Computed values

compound & symmetry & system & method & remark & result \\
\hline
Zr3Ti2Ga3 & P63/mcm & (0001) surface, ending in half a plane of Ti over Zr3Ga3 & r2SCAN & - & work function 3.53 eV \\
C26H8I2F14N2O4 & P-1 & - & HSE06+D3(BJ) & - & formation energy -0.69 eV/atom \\
Ba6PtAgIn & P312 & - & r2SCAN & - & formation energy -0.37 eV/atom \\
Hf$_5$Ge$_3$B & P6$_3$/mcm & - & r2SCAN & - & mean Bader basin volume (Hf) 14.5 Å³; mean Bader basin volume (Ge) 22.9 Å³; mean Bader basin volume (B) 14.0 Å³ \\
Li$_2$BaP$_2$O$_7$ & C2/c & - & r2SCAN & - & bulk over shear modulus 1.65; longitudinal sound speed 5.55 km/s; transverse sound speed 3.22 km/s; mean sound speed 3.57 km/s; Debye temperature 459 K; minimum lattice thermal conductivity 1.2 W/(m K) \\
ZnInGaTeSe$_3$ & P1 & CB electrons & HSE06+SOC & - & Seebeck coefficient at 300 K (doping 1e+18 per cm³) -268 μV/K; Seebeck coefficient at 300 K (doping 1e+19 per cm³) -102 μV/K; Seebeck coefficient at 300 K (doping 1e+20 per cm³) -43 μV/K \\
RbHI2 & C2/c & - & HSE06+BSE & - & binding energy of the lowest direct exciton 1.354 eV; energy of the lowest bright exciton 3.837 eV; refractive index at 589 nm with excitons 2.082 \\
Ca$_2$NiO$_3$Br & P4/nmm & - & HSE06+D3(BJ) & - & volume 14.2 Å³/atom \\
Ca2Al2O5 & Ima2 & - & r2SCAN & - & mean Bader charge (Ca) 1.58 e; mean Bader charge (Al) 2.57 e; mean Bader charge (O) -1.66 e \\
Sr$_2$Ir$_2$Ge$_2$B & C2/m & - & r2SCAN & - & states at the Fermi level 0.29 per eV per atom \\
U$_2$ZrS$_5$ & Pnma & - & r2SCAN & - & states at the Fermi level 0.087 per eV per atom \\
BaPt$_2$As & I$\bar{4}$2d & - & LDA & - & formation energy -0.59 eV/atom \\
Y$_6$In$_2$GaP$_3$ & C2/m & +1% biaxial strain in the (010) plane & r2SCAN & - & lowest optical phonon at the zone centre (negative if imaginary) 48.70 cm⁻¹ \\
Y2AuZn & Pm & - & r2SCAN & - & states at the Fermi level 0.68 per eV per atom \\
Ba$_8$PdPt$_4$ & Cm & - & r2SCAN & - & states at Fermi level with spin-orbit coupling 0.53 per eV per atom \\
Si$_{0.56}$Ge$_{0.44}$O$_x$ glass & - & - & r2SCAN+rVV10 & a learned potential made the glass; the cells have voids & Cahill-Pohl minimum thermal conductivity at 300 K 0.85 W/(m K); Cahill-Pohl minimum thermal conductivity at high temperature 0.93 W/(m K); longitudinal speed of sound 4.70 km/s; transverse speed of sound 2.82 km/s \\
SrBe3O4 & P-62c & Sr vacancy, in the growth that favours it most & r2SCAN with HSE06 band edges & further charges may be stable & formation energy with Fermi level in mid gap 1.50 eV \\
CoSbSe$_3$ & Pnma & - & r2SCAN+rVV10 & - & gap slope with pressure -50.0 meV/GPa; calculated gap slope with log volume 2.38 eV; calculated least direct gap slope with log volume 1.76 eV; hydrostatic bulk modulus 47.6 GPa \\
ErPd3S4 & No. 223 & - & r2SCAN & - & electrons per atom (filled shells, Er 5d) 1.8; electrons per atom (filled shells, Pd 4d) 9.0; band centre from the Fermi level (filled shells, Pd 4d) -3.41 eV; electrons per atom (filled shells, S 3p) 4.5; band centre from the Fermi level (filled shells, S 3p) -4.57 eV \\
Cs$_2$LiLuSb$_2$ & Ibam & - & r2SCAN+rVV10 & - & elastic constant (C44) 5.0 GPa; elastic constant (C55) 13.3 GPa; elastic constant (C66) 6.1 GPa \\
MgSn$_5$ & C2/m & - & r2SCAN & - & plasma frequency 8.23 eV; rms Fermi velocity 11.7 ×10⁵ m/s; resistivity times mean free path 8.94 ×10⁻¹⁶ Ω m²; lowest plasma frequency 7.05 eV; highest plasma frequency 8.90 eV; resistivity times mean free path along best axis 7.88 ×10⁻¹⁶ Ω m² \\
HgGa2SiAs4 & I-42m & - & r2SCAN+rVV10 & - & energy above competing phases 27 meV/atom \\
AgMg(SO4)2 & P-1 & - & HSE06 & - & calculated band gap 1.45 eV \\
Rb$_2$NbBr$_6$ & Fm$\bar{3}$m & - & rSCAN & - & density of states within about 0.2 eV of the Fermi level 1.108 states/eV per atom \\
Sr$_2$Mg$_2$Ni$_{15}$ & R$\bar{3}$m & - & r2SCAN & - & nearest neighbours (Ni–Ni) 2.40 Å; nearest neighbours (Mg–Mg) 2.55 Å; nearest neighbours (Sr–Ni) 3.00 Å \\
gallium indium oxide glass (Ga$_{0.91}$In$_{0.09}$O$_{1.5}$) & - & - & r2SCAN with HSE06's shift & a learned potential made the glass & refractive index at 633 nm 1.916 \\
In5BrCl4 & I4/m & - & r2SCAN+rVV10 & - & electron mass (in the ab plane) 0.35 m_e; electron mass (along c) 1.2 m_e \\
Ba$_3$Mn$_2$ZrO$_9$ & P6$_3$/mmc & - & r2SCAN+U & - & energy above hull 1 meV/atom; density 6.27 g/cm³ \\
Co$_2$Ti$_4$N$_3$ & P4/mmm & double counting: fixed, bands: r2scan, kelvin: 600 & r2SCAN+DMFT at 600 K with a fixed double counting & - & magnetic ions' share of the states at the poorer edge of the gap by DMFT, taken as 0 if there is no gap or a wide band sets it 0.00 % \\
portlandite (Ca(OH)$_2$) & - & hole transport & HSE06+SOC & - & Seebeck coefficient at 600 K (doping 1e+18 per cm³) 785 μV/K; Seebeck coefficient at 600 K (doping 1e+19 per cm³) 587 μV/K; Seebeck coefficient at 600 K (doping 1e+20 per cm³) 390 μV/K; Seebeck coefficient at 600 K (doping 1e+21 per cm³) 204 μV/K \\
RbLiCuBr4 & P-1 & - & r2SCAN+U+rVV10 & - & energy above hull 41 meV/atom; density 3.90 g/cm³ \\
I-42d SiO2(100) on Pnma SrV2O6(001) & - & - & r2SCAN+rVV10 with HSE06 band edges & - & valence offset (film less substrate) -0.94 eV; conduction offset (film less substrate) 2.68 eV \\